AsMo3 (#223), in the unit cell of Nb3As by r2SCAN+SOC (remark: doubtful) => electronic DOS in a window of about ±0.2 eV centered on the Fermi energy 0.756 states/eV per atom
LaPd (Pnma) by WC => electronic DOS in a window of about ±0.2 eV centered on the Fermi energy 0.717 states/eV per atom
NRuW (#12) by LDA => electronic DOS in a window of about ±0.2 eV centered on the Fermi energy 0.573 states/eV per atom
Ga2Se2Te (#166), ε_biax = +0.5% in the (0001) plane by MGGAC => electronic DOS in a window of about ±0.2 eV centered on the Fermi energy 0.224 states/eV per atom